First-principles data

MnTh₂N₄ (#139), (114) surface
functional: DFT (PBEsol)
surface energy σ: 1.56 J m⁻²

RbF·H2O (Pnma), (101) surface, ending in RbO2 over 2 H
functional: DFT (r2SCAN)
surface energy σ: 0.19 J m⁻²

V2WSi2 (P4/mbm), (100) surface, 12.9 Å film
functional: DFT (PBEsol)
surface energy σ: 2.61 J m⁻²

NaInI4 (P21/c), (001) surface, ending in I over I and Na
functional: r2SCAN+rVV10
surface energy σ: 0.13 J m⁻²